Within MVS, Li2O (Pnma) is found to have an electron effective mass of 0.91 m_0. monoclinic ordered Sn₀.₅Ge₀.₅SSe (#11) was studied in HSE06 hybrid DFT (remark: doubtful), where its electron effective mass equals 0.38 m_0. Experimentally, In2Se3 (phase not stated) has an electron mass of 0.24 m_e. Within r²SCAN+rVV10, monoclinic In₂Se₃ (#9) is found to have an electron effective mass of 0.15 m_0. tetragonal La₂PoO₂ (#139) was studied in r2SCAN meta-GGA, where its electron effective mass equals 1.70 m_0. monoclinic Cs₂NaInBr₄ (#10) was studied in rSCAN, where its electron effective mass equals 0.62 m_0. Within r²SCAN+rVV10, orthorhombic KCeMnTe₃ (#63) is found to have an electron effective mass of 28.00 m_0. Within vdW-DF3-opt1, tetragonal ordered CdSi₀.₅Ge₀.₅N₂ (#82) is found to have an electron effective mass of 0.20 m_0. Within r2SCAN meta-GGA, monoclinic RbNaZn₃O₄ (#8) is found to have an electron effective mass of 0.30 m_0. Within DFT-LDA, rhombohedral NaBiTi₂O₆ (#146) (remark: doubtful) is found to have an electron effective mass of 0.83 m_0. tetragonal Pb₂ZrO₂Se₂ (#139) (+2% axial strain in the [110] direction) was studied in SOGGA, where its electron effective mass equals 0.24 m_0. tetragonal BaSe₃ (#113) was studied in r2SCAN meta-GGA, where its electron effective mass equals 0.57 m_0. rhombohedral TlGdTe₂ (#166) was studied in r²SCAN+rVV10, where its electron effective mass equals 0.90 m_0. Within BEEF-vdW, tetragonal Na₂AgAsO₄ (#82) is found to have an electron effective mass of 0.41 m_0. Within AM05, Pb3GeO5 (P-43m) is found to have an electron effective mass of 0.22 m_0. Within r2SCAN meta-GGA, Y3FeAlS7 (P63) is found to have an electron effective mass of 5.50 m_0. tetragonal C₁₂H₁₆AgClN₄O₆ (#114) was studied in r²SCAN+rVV10, where its electron effective mass equals 8.80 m_0. Within HSE06 hybrid DFT, monoclinic MgAl₂Se₂S₂ (#5) is found to have an electron effective mass of 0.24 m_0. Er2SiO4S (Cmce) was studied in r2SCAN meta-GGA, where its electron effective mass equals 2.20 m_0. Within rSCAN, trigonal BaMg₂P₂O₈ (#147) (-3% biaxial strain in (0001), no Poisson relaxation) is found to have an electron effective mass of 0.53 m_0. Within DFT (PBEsol), monoclinic ordered Na₁.₅Li₀.₅SrO₂ (#8) is found to have an electron effective mass of 0.38 m_0. Within SCAN+rVV10, tetragonal ordered Fe₂TiSi₀.₅Ge₀.₅ (#123) (1/1 superlattice) (remark: doubtful) is found to have an electron effective mass of 1.42 m_0. monoclinic ordered LuCuSTe₀.₅Se₀.₅ (#8) was studied in DFT (PBEsol), where its electron effective mass equals 0.56 m_0. Within r2SCAN meta-GGA, monoclinic KAcPdO₃ (#12) is found to have an electron effective mass of 0.48 m_0. trigonal CsHgTlCl₆ (#149) (+2% axial strain in the [112̄0] direction) was studied in mBJ, where its electron effective mass equals 2.40 m_0.